Simulation summary

We ran r²SCAN on Re8 Sc5 Si12 in Amm2 and found that its energy above hull is 0.0 meV/atom, its cohesive energy is 6.10 eV/atom, its states at Fermi level is 0.22 per eV per atom, its unenhanced Sommerfeld coefficient is 13.2 mJ/(mol K²), its density is 9.17 g/cm³ and its formation energy with spin-orbit coupling is -0.615 eV/atom.
We ran r²SCAN on Gd2Ru3Ge5 in Ibam and found that its energy above hull is 0.0 meV/atom, its cohesive energy is 5.29 eV/atom, its states at Fermi level is 0.14 per eV per atom, its unenhanced Sommerfeld coefficient is 3.2 mJ/(mol K²) and its density is 9.20 g/cm³.
We ran r²SCAN on YAsO3 in R3m and found that its vibrational entropy (50 K) is 11.5 J/(mol K), its vibrational entropy (100 K) is 35.0 J/(mol K), its vibrational entropy (200 K) is 78.5 J/(mol K), its vibrational entropy (298 K) is 114.0 J/(mol K), its vibrational entropy (600 K) is 189.5 J/(mol K) and its vibrational entropy (1000 K) is 250.5 J/(mol K).
We ran r²SCAN on Cs2 O12 Pa1 Pt3 in R$\bar{3}$m and found that its energy above hull is 85 meV/atom, its cohesive energy is 4.58 eV/atom, its states at Fermi level is 0.41 per eV per atom, its unenhanced Sommerfeld coefficient is 17.3 mJ/(mol K²), its density is 7.36 g/cm³ and its formation energy with spin-orbit coupling is -1.349 eV/atom.